First-principles data

Within r2SCAN, Cr4SiSe8 (space group F-43m) is found to have an average second-order on-site IFC of Cr atoms of 165 N/m, an average second-order on-site IFC of Si atoms of 182 N/m and an average second-order on-site IFC of Se atoms of 127 N/m.

Rh5IrPt4 (space group P4/mmm, #123) was studied in r2SCAN, where its magnitude of ms(Rh) with SOC equals 0.00 Bohr magnetons, its magnitude of ms(Pt) with SOC equals 0.00 Bohr magnetons and its total spin mag. moment incl. SO coupling equals 0.00 μB per formula unit.